DFT results

[DFT-r2SCAN] CaIr5Zn7 in Imm2: nearest neighbours (Ir–Zn) = 2.54 Å, nearest neighbours (Ca–Zn) = 2.82 Å
[DFT-r2SCAN] NbRh5Zn4 in P4/mmm: nearest neighbours (Rh–Zn) = 2.57 Å, nearest neighbours (Nb–Rh) = 2.66 Å
[DFT-r2SCAN] Ti2RhCu in P4/mmm: nearest neighbours (Ti–Cu) = 2.65 Å, nearest neighbours (Ti–Rh) = 2.68 Å
[DFT-r2SCAN] Pt9Zn2Sn in P4/mmm: nearest neighbours (Pt–Zn) = 2.74 Å, nearest neighbours (Pt–Pt) = 2.75 Å, nearest neighbours (Pt–Sn) = 2.78 Å
[r2SCAN+rVV10] K2AgAsCl6 in R-3: nearest neighbours (As–Cl) = 2.50 Å, nearest neighbours (Ag–Cl) = 2.66 Å, nearest neighbours (K–Cl) = 3.14 Å
[DFT-r2SCAN] Na4PtSc3O8 in C2/m: nearest neighbours (Pt–O) = 2.09 Å, nearest neighbours (Sc–O) = 2.10 Å, nearest neighbours (Na–O) = 2.25 Å
[r2SCAN+U] nickel(III) phosphate in Pnma: nearest neighbours (P–O) = 1.52 Å, nearest neighbours (Ni–O) = 1.88 Å
[DFT-r2SCAN] AgAl11O17 in Cmcm: nearest neighbours (Al–O) = 1.68 Å, nearest neighbours (Ag–O) = 2.73 Å
[DFT-r2SCAN] Pb8O3(B2O5)(BO3)2 in Aea2: nearest neighbours (B–O) = 1.36 Å, nearest neighbours (Pb–O) = 2.21 Å
[DFT-r2SCAN] AgTeF6 in P-31c: nearest neighbours (Te–F) = 1.98 Å, nearest neighbours (Ag–F) = 2.34 Å
[r2SCAN+rVV10] Zn2SnSe4 in P-42m: nearest neighbours (Zn–Se) = 2.46 Å, nearest neighbours (Sn–Se) = 2.55 Å
[r2SCAN+rVV10] RbPbSbBr6 in P312: nearest neighbours (Sb–Br) = 2.82 Å, nearest neighbours (Pb–Br) = 3.02 Å, nearest neighbours (Rb–Br) = 3.37 Å
[DFT-r2SCAN] Cu4Au3In in Pmma: nearest neighbours (Cu–Au) = 2.65 Å, nearest neighbours (Cu–In) = 2.74 Å
[DFT-r2SCAN] Ti3Mo2Ga in P4/mmm: nearest neighbours (Ti–Mo) = 2.67 Å, nearest neighbours (Ti–Ga) = 2.78 Å
[DFT-r2SCAN] BaCuGe2 in Cmcm: nearest neighbours (Cu–Ge) = 2.48 Å, nearest neighbours (Ba–Ge) = 3.36 Å
[DFT-r2SCAN] Pd12Cu6Sn in R-3: nearest neighbours (Pd–Cu) = 2.65 Å, nearest neighbours (Pd–Pd) = 2.65 Å, nearest neighbours (Pd–Sn) = 2.77 Å
[DFT-r2SCAN] MnFe3Ga2 in C2/c: nearest neighbours (Fe–Fe) = 2.42 Å, nearest neighbours (Fe–Ga) = 2.48 Å, nearest neighbours (Mn–Fe) = 2.53 Å
[r2SCAN+rVV10] MnSe5 in P2/m: nearest neighbours (Mn–Se) = 2.48 Å, nearest neighbours (Se–Se) = 2.63 Å
[DFT-r2SCAN] Ca3La2Ru2 in C2/m: nearest neighbours (La–Ru) = 2.54 Å, nearest neighbours (Ca–Ru) = 3.10 Å
[r2SCAN+U] Cu6TaO8 in F222: nearest neighbours (Cu–O) = 1.90 Å, nearest neighbours (Ta–O) = 2.12 Å
[r2SCAN+rVV10] KH2At in P21/m: nearest neighbours (H–H) = 0.75 Å, nearest neighbours (K–H) = 2.98 Å, nearest neighbours (H–At) = 3.50 Å
[DFT-r2SCAN] LaCoSn3 in I4mm: nearest neighbours (Co–Sn) = 2.43 Å, nearest neighbours (La–Sn) = 3.37 Å
[DFT-r2SCAN] Na2Sc2NpS6 in C2/m: nearest neighbours (Sc–S) = 2.59 Å, nearest neighbours (Np–S) = 2.68 Å, nearest neighbours (Na–S) = 2.86 Å
[DFT-r2SCAN] MgHf2In3 in Cmmm: nearest neighbours (In–In) = 3.03 Å, nearest neighbours (Hf–In) = 3.06 Å, nearest neighbours (Mg–In) = 3.06 Å